{"formula": "δ-YH2", "sg": "No. 225", "xc": "r²SCAN+D4", "unit cell volume [Å³]": 138.8, "number of formula units Z": 4, "volume per atom [Å³]": 11.57}
{"formula": "ThCr2Si2-type LaCo2P2", "xc": "GGA-PBEsol", "unit cell volume (Z = 2) [Å³]": 154.7}
{"formula": "AgBi", "sg": "No. 123", "xc": "vdW-DF2", "unit cell volume (Z = 1) [Å³]": 56.25}
{"formula": "Hf4OsCu3", "sg": "No. 229", "xc": "GGA-PBE", "unit cell volume (Z = 2) [Å³]": 274.4}
{"formula": "Ta2W4CN5", "sg": "No. 156", "xc": "PET-OMat-S (machine-learned potential)", "unit cell volume [Å³]": 126.4, "number of atoms in the cell": 12, "volume per atom [Å³]": 10.54}
{"formula": "MoPd2", "sg": "C2/m", "xc": "r²SCAN", "unit cell volume (Z = 12) [Å³]": 541.4}
{"formula": "Cu5In", "sg": "No. 187", "xc": "r²SCAN+SOC", "unit cell volume (Z = 1) [Å³]": 81.29}
{"formula": "double perovskite Sr2AlTaO6", "xc": "r²SCANh", "unit cell volume [Å³]": 469.2, "number of formula units Z": 4, "volume per atom [Å³]": 11.73}
{"formula": "SnVGe2", "sg": "No. 115", "xc": "GGA-PBEsol", "unit cell volume (Z = 1) [Å³]": 101.3}
{"formula": "B2NP", "sg": "P-4m2", "xc": "GGA-PBEsol", "unit cell volume (Z = 1) [Å³]": 34.43}
{"formula": "Na3TaO4", "sg": "I-42m", "xc": "MACE-MPA-0 (machine-learned potential)", "unit cell volume (Z = 2) [Å³]": 265.8}
{"formula": "zinc-blende SiGe", "sg": "F-43m", "xc": "GGA-PBE", "unit cell volume [Å³]": 177.1, "number of formula units Z": 4}